[r²SCAN] Au2NiLa2 (space group C2/m, no. 12): dNN(Ni–Au) = 2.58 Å, dNN(La–Ni) = 2.94 Å
[r²SCAN] AlGa2MnSe6 (space group C2/c, no. 15): dNN(Ga–Se) = 2.39 Å, dNN(Al–Se) = 2.53 Å, dNN(Mn–Se) = 2.56 Å
[r²SCAN] La2Pd6SnB (space group R-3m): dNN(Pd–B) = 2.08 Å, dNN(Pd–Sn) = 2.70 Å, dNN(La–Pd) = 3.02 Å
[r²SCAN] Al2Pd4TiSc (space group P4/mmm, no. 123): dNN(Pd–Al) = 2.67 Å, dNN(Ti–Pd) = 2.67 Å, dNN(Sc–Pd) = 2.76 Å
[r²SCAN] Pd2Te (space group Pnma, no. 62): dNN(Pd–Te) = 2.63 Å
[r2SCAN+rVV10] InBa3O (space group Pm-3m, no. 221): dNN(Ba–O) = 2.74 Å, dNN(Ba–In) = 3.87 Å
[r²SCAN] Al2AuHf2 (space group P4/mbm, no. 127): dNN(Au–Al) = 2.53 Å, dNN(Hf–Al) = 2.82 Å
[r²SCAN] HfPd2Sb (space group P63/mmc, no. 194): dNN(Pd–Sb) = 2.69 Å, dNN(Pd–Hf) = 2.89 Å
[r²SCAN] InRhBaGe (space group P4/nmm, no. 129): dNN(Rh–Ge) = 2.45 Å, shortest In–In bond length = 2.97 Å, dNN(Ba–Ge) = 3.41 Å
[r²SCAN] RhCaSr2O6 (space group Fm-3m, no. 225): dNN(Rh–O) = 1.90 Å, dNN(Ca–O) = 2.20 Å, dNN(Sr–O) = 2.90 Å
[r²SCAN] PtMn4Nb (space group F-43m, no. 216): shortest Mn–Mn bond length = 2.42 Å, dNN(Mn–Pt) = 2.87 Å, dNN(Nb–Mn) = 2.88 Å
[r²SCAN] Zn5Au6Mn (space group P2/m, no. 10): dNN(Au–Zn) = 2.69 Å, dNN(Mn–Au) = 2.76 Å
[r²SCAN] AlRu3La3 (space group Cmcm, no. 63): dNN(Ru–Al) = 2.55 Å, shortest Ru–Ru bond length = 2.77 Å, dNN(La–Ru) = 2.90 Å
[r²SCAN] Sn2Cu2Mg2La (space group R-3m, no. 166): dNN(Cu–Sn) = 2.61 Å, dNN(Mg–Cu) = 2.93 Å, dNN(La–Sn) = 3.36 Å
[r²SCAN] Ga2ZnSe3S (space group P1, no. 1): dNN(Ga–S) = 2.30 Å, dNN(Zn–S) = 2.35 Å, dNN(Ga–Se) = 2.41 Å
[r2SCAN+rVV10] Sn2SrTe3 (space group Immm, no. 71): dNN(Sn–Te) = 3.18 Å, dNN(Sr–Te) = 3.22 Å
[r2SCAN+U] VMnLiF6 (space group P42nm, no. 102): dNN(V–F) = 1.93 Å, dNN(Li–F) = 2.03 Å, dNN(Mn–F) = 2.08 Å
[r²SCAN] Cr2Zr2Si2C (space group C2/m, no. 12): dNN(Cr–C) = 1.87 Å, dNN(Cr–Si) = 2.35 Å, dNN(Zr–C) = 2.45 Å
[r2SCAN+rVV10] C6H9NO4 (space group P212121, no. 19): dNN(H–O) = 0.98 Å, dNN(H–N) = 1.02 Å, dNN(C–H) = 1.09 Å, dNN(C–O) = 1.24 Å
[r2SCAN+U] Sr2UPuO6 (space group P21/c): dNN(U–O) = 2.15 Å, dNN(Pu–O) = 2.33 Å, dNN(Sr–O) = 2.50 Å
[r2SCAN+rVV10] Pd2CoSe6 (space group C2/m, no. 12): dNN(Co–Se) = 2.36 Å, dNN(Pd–Se) = 2.48 Å
[r2SCAN+U] MnCa2O3 (space group I4/mmm, no. 139): dNN(Mn–O) = 2.24 Å, dNN(Ca–O) = 2.26 Å